Calculated properties

[DFT (r2SCAN)] Hf3Ni2Zn9 (space group Immm), (010) surface, 9.1 Å film: electronic density of states near the Fermi level (within about 0.2 eV) = 0.594 states/eV per atom
[r2SCAN+rVV10] VWGe4 (space group #123), (101) facet, d_slab = 9.1 Å: electronic density of states near the Fermi level (within about 0.2 eV) = 0.590 states/eV per atom